We ran r2SCAN on AuCuRhLa2 in P21/m and found that its average La Bader charge is 1.38 e, its average Rh Bader charge is -1.26 e, its average Cu Bader charge is -0.20 e and its average Au Bader charge is -1.30 e. When SmH2I in R-3m is calculated with r2SCAN+rVV10, the average Sm Bader charge is 1.85 e, the average H Bader charge is -0.63 e and the average I Bader charge is -0.59 e.